First-principles data

| formula | symmetry | method | result |
|---|---|---|---|
| NbRh4Ga3 | Pmma | r2SCAN | closest Rh–Ga contact distance 2.60 Å; closest Nb–Rh contact distance 2.67 Å |
| Ba2InSn3 | Cm | r2SCAN | closest In–Sn contact distance 2.89 Å; first-neighbor distance r(Sn–Sn) 2.92 Å; closest Ba–In contact distance 3.52 Å; closest Ba–Sn contact distance 3.53 Å |
| Mo6Cr7 | R-3m | r2SCAN | first-neighbor distance r(Cr–Cr) 2.39 Å; first-neighbor distance r(Mo–Mo) 2.47 Å; closest Mo–Cr contact distance 2.67 Å |
| LiEr2(SO4)2F3 | Pbcn | r2SCAN | closest S–O contact distance 1.47 Å; closest Li–F contact distance 1.91 Å; closest Er–O contact distance 2.21 Å; closest Er–F contact distance 2.23 Å |
| NaMn3Br8 | C2/m | r2SCAN+U+rVV10 | closest Mn–Br contact distance 2.56 Å; closest Na–Br contact distance 2.81 Å |
| Mg2Co2In | Immm | r2SCAN | first-neighbor distance r(Co–Co) 2.33 Å; closest Co–In contact distance 2.57 Å; closest Mg–Co contact distance 2.73 Å |
| GdTc4Ge2 | Cmmm | r2SCAN | first-neighbor distance r(Ge–Ge) 2.50 Å; first-neighbor distance r(Tc–Tc) 2.52 Å; closest Gd–Ge contact distance 3.17 Å |
| Pb2UO5 | C2/c | r2SCAN | closest U–O contact distance 2.03 Å; closest Pb–O contact distance 2.38 Å |
| BaHoFe4O7 | P1 | r2SCAN+U | closest Fe–O contact distance 1.89 Å; closest Ho–O contact distance 2.23 Å; closest Ba–O contact distance 2.70 Å |
| La4YS7 | Cm | r2SCAN+rVV10 | closest Y–S contact distance 2.68 Å; closest La–S contact distance 2.79 Å |
| YbBi2O4I | P4/mmm | r2SCAN | closest Bi–O contact distance 2.23 Å; closest Yb–O contact distance 2.36 Å; closest Bi–I contact distance 3.64 Å |
| Dy2Ir3Ge5 | Ibam | r2SCAN | closest Ir–Ge contact distance 2.37 Å; closest Dy–Ge contact distance 2.95 Å |
| Zr3Fe2Co | P4/mmm | r2SCAN | closest Zr–Fe contact distance 2.75 Å; closest Zr–Co contact distance 2.79 Å |
| BaSrBiSbO6 | F-43m | r2SCAN | closest Sb–O contact distance 1.98 Å; closest Bi–O contact distance 2.28 Å; closest Ba–O contact distance 3.02 Å; closest Sr–O contact distance 3.02 Å |
| TaNi4Pt | F-43m | r2SCAN | first-neighbor distance r(Ni–Ni) 2.34 Å; closest Ni–Pt contact distance 2.74 Å; closest Ta–Ni contact distance 2.75 Å |
| ScMgPt5Si2 | P4/mmm | r2SCAN | first-neighbor distance r(Si–Si) 2.28 Å; closest Pt–Si contact distance 2.35 Å; closest Mg–Pt contact distance 2.84 Å; closest Sc–Si contact distance 3.06 Å |